Simulation summary

GaInP$_{2}$ (space group Cm, no. 8)
functional: SevenNet-0+D3(BJ) (machine-learned potential)
unit-cell volume: 726.4 Å³
number of formula units Z: 8

TaInS2 (space group P-6m2)
functional: r2SCAN+SOC
unit-cell volume: 83.52 Å³
number of formula units Z: 1

aluminum orthotantalate (space group Cmc2$_{1}$, no. 36)
functional: MACE-MPA-0+D3(BJ) (machine-learned potential)
unit-cell volume: 287.6 Å³
number of atoms in the cell: 24
volume per atom: 11.98 Å³

NbC (space group F-43m)
functional: DFT (PBE)
unit-cell volume (8 atoms): 113.2 Å³

LaMg$_{5}$Ba$_{4}$ (space group P4/mmm, no. 123)
functional: SevenNet-0 (machine-learned potential)
unit-cell volume: 393.7 Å³
number of formula units Z: 1
volume per atom: 39.37 Å³

Sr$_{3}$Al$_{3}$Ge$_{2}$NbO$_{14}$ (space group P321, no. 150)
functional: DFT (PBEsol)
unit-cell volume: 301.2 Å³
number of formula units Z: 1

GaSi$_{4}$C$_{4}$N (space group R3m, no. 160)
functional: r2SCAN meta-GGA
unit-cell volume (hexagonal axes): 315.0 Å³
number of atoms in the cell: 30
volume per atom: 10.50 Å³

germanium monohydride (space group R$\bar{3}$m, no. 166)
functional: SevenNet-l3i5+D3(BJ) (machine-learned potential)
unit-cell volume (hexagonal axes): 184.4 Å³
number of formula units Z: 6